1. MnFeCo$_6$ (Cmmm, no. 65): HSE06 hybrid DFT (remark: another spin order may be lower) net moment per formula unit 17.78 μB
2. Ba$_3$Sn$_2$N$_2$ (P2$_1$/m, no. 11): r2SCAN meta-GGA magnetic moment 0.00 μB per formula unit
3. YbMgGa$_4$ (P$\bar{6}$m2, no. 187): r2SCAN meta-GGA total spin moment 0.00 μB/formula unit
4. FrFe(SeO4)2 (R-3): r²SCAN+U magnetic moment per formula unit 0.00 μB
5. Pt$_7$Ni (Fm$\bar{3}$m, no. 225): optB88-vdW (remark: doubtful; other calculations of this phase find no net moment) net moment per formula unit 1.78 μB
6. InAl$_2$P$_3$ (Cc, no. 9): r2SCAN meta-GGA net moment per formula unit 0.00 μB
7. FePd (Pm$\bar{3}$m, no. 221): WC (remark: not the ground state) net moment 3.39 μB/formula unit
8. MgOs2O6 (R3): HSE06 hybrid DFT total spin moment 0.00 μB/formula unit
9. Pd5Pt (P-6m2): r2SCAN meta-GGA net magnetisation per formula unit 2.38 Bohr magnetons
10. H$_3$Br$_3$O$_2$ (P1, no. 1): optB86b-vdW total magnetic moment 0.00 μB/formula unit
11. stannite-type Cu$_2$CdSnS$_4$: r2SCAN meta-GGA net magnetic moment 0.00 μB/formula unit
12. MgMn$_2$Zn$_3$Se$_6$ (P$\bar{6}$2m, no. 189): v2-sregTM (remark: another spin order may be lower) net moment per formula unit 9.98 μB